First-principles data

Within Stillinger-Weber (force field), CdHg3Zn3Se7 (R3m, #160) is found to have a unit cell volume (hexagonal axes) of 1075 Å³ and a number of atoms in the cell of 42.
Within HSE06, ErZrRuIr (F-43m, #216) is found to have a conventional cell volume of 289.0 Å³ and a number of formula units Z of 4.
ZnSiO3 (zinc metasilicate) (Pm-3m, #221) was studied in rigid-ion Morse (force field), where its conventional cell volume (5 atoms) equals 45.75 Å³.
Within MEAM (force field), FeNi (Pm-3m, #221) is found to have a unit cell volume (2 atoms) of 23.23 Å³.
TaNbMo4P6 (Cm) was studied in r2SCAN, where its cell volume equals 357.5 Å³, its number of atoms in the cell equals 24 and its volume per atom equals 14.90 Å³.
Ba4Zn3Ga5 (P-6m2, #187) was studied in r2SCAN, where its cell volume (12 atoms) equals 344.0 Å³.
Within r2SCAN, PtCu3Zn4 (Pmma, #51) is found to have a unit cell volume (Z = 2) of 207.8 Å³.
BaSr2Hf3O9 (P4/mmm) was studied in PBEsol, where its unit cell volume equals 209.1 Å³ and its number of formula units Z equals 1.
Cs2Au2Hg (Ibam, #72) was studied in PBE, where its cell volume equals 885.8 Å³ and its number of formula units Z equals 4.
ordered GaP0.4As0.6 (Imm2, #44) was studied in PBE+D3(BJ), where its unit cell volume (20 atoms) equals 439.2 Å³ and its volume per atom equals 21.96 Å³.
LaCu2AsP (I4mm, #107) was studied in SCAN, where its volume of the unit cell (Z = 2) equals 176.7 Å³.
Within r2SCAN, LaMoO4Cl (lanthanum chloride molybdate) (P2_1/c, #14) is found to have a volume of the unit cell of 901.0 Å³, a number of formula units Z of 8 and a volume per atom of 16.09 Å³.
Within PBE, scheelite-type potassium tetraoxotechnetate(VII) is found to have a unit cell volume of 438.6 Å³ and a number of atoms in the cell of 24.
Within r2SCAN, Sc2TiRh3 (P4/mmm, #123) is found to have a volume of the conventional unit cell of 95.94 Å³ and a number of formula units Z of 1.
CaYIrPd (F-43m, #216) was studied in r2SCAN, where its unit-cell volume (Z = 4) equals 324.6 Å³.
Within r2SCAN, Ca2Au2Cu3 (C2/m, #12) is found to have a unit cell volume of 264.0 Å³ and a number of atoms in the cell of 14.